compound, symmetry, system, theory, remark, result, measured
beta-Ga2O3, C2/m, C on O's site next to In on Ga's site, DFT-r2SCAN, -, trap level Et − Ev (-/0) 2.66 eV; trap level Et − Ev (2-/-) 3.05 eV, -
Ba2Y(CO3)2F3, Pbcn, Mg atom occupying an Y lattice site (Mg_Y), DFT-HSE06, further charges may be stable, trap level Et − Ev (-/0) 1.07 eV; trap depth Ec − Et (-/0) 6.29 eV, -
germanium disulphide (GeS2), P42/nmc, As atom occupying a Ge lattice site (As_Ge), r2SCAN+rVV10 with HSE06 band edges, -, trap level Et − Ev (0/+) 1.10 eV; trap depth Ec − Et (0/+) 1.16 eV; trap level Et − Ev (-/0) 1.33 eV; trap depth Ec − Et (-/0) 0.94 eV, -
Tb2S3, Pnma, "Mg on Tb's site, site 4c at 0.01 0.25 0.19", DD-RSH-CAM, 4f levels left out, trap level Et − Ev (-/+) 0.58 eV; trap depth Ec − Et (-/+) 0.91 eV, -
NdSF, P4/nmm, Zr atom occupying a Nd lattice site (Zr_Nd), DFT-HSE06, further charges may be stable; 4f levels left out, trap level Et − Ev (0/+) 2.13 eV; trap depth Ec − Et (0/+) 0.02 eV, -
zinc monoselenide (ZnSe), -, Ta atom occupying a Zn lattice site (Ta_Zn), DFT-HSE06, further charges may be stable, trap level Et − Ev (2+/3+) 0.47 eV; trap depth Ec − Et (2+/3+) 1.94 eV; trap level Et − Ev (+/2+) 0.88 eV; trap depth Ec − Et (+/2+) 1.53 eV, -
LaGaOS2, Pbcm, La vacancy (V_La), r2SCAN with HSE06 band edges, further charges may be stable, trap level Et − Ev (+/3+) 0.52 eV; trap depth Ec − Et (+/3+) 2.52 eV; trap level Et − Ev (-/+) 0.77 eV; trap depth Ec − Et (-/+) 2.27 eV; trap level Et − Ev (3-/-) 1.10 eV; trap depth Ec − Et (3-/-) 1.93 eV, -
TlVO(SO4)2, P212121, "O vacancy (Vac_O), 4a (0.05, 0.59, 0.36)", r2SCAN with HSE06 band edges, further charges may be stable, trap level Et − Ev (+/2+) 1.64 eV; trap depth Ec − Et (+/2+) 1.08 eV, -
15R-carborundum, -, "B atom occupying a C lattice site (B_C), 3a (0, 0, 0.05)", DFT-HSE06, -, trap level Et − Ev (-/0) 0.69 eV; trap depth Ec − Et (-/0) 2.16 eV, "SiC (15R, R3m): defect level above the valence band = 0.39 eV (for B, acceptor, shallow boron level), defect level above the valence band = 666 meV (for B, acceptor, hexagonal site, photoluminescence)"
Bi3In5S12, C2/m, "Mg atom occupying an In lattice site (Mg_In), multiplicity 2, Wyckoff letter c, fractional position 0, 0, 0.5", r2SCAN with HSE06 band edges, further charges may be stable, trap level Et − Ev (-/+) 0.11 eV; trap depth Ec − Et (-/+) 1.98 eV, -
La2CuGaSe5, Cmc21, interstitial H (H_i), r2SCAN+rVV10 with HSE06 band edges, -, trap level Et − Ev (-/+) 1.16 eV; trap depth Ec − Et (-/+) 0.25 eV, -
ordered MgTe0.5Se0.5, I-42d, N atom occupying a Se lattice site (N_Se), r2SCAN+rVV10 with HSE06 band edges, further charges may be stable, trap level Et − Ev (-/0) 0.79 eV; trap depth Ec − Et (-/0) 2.48 eV, -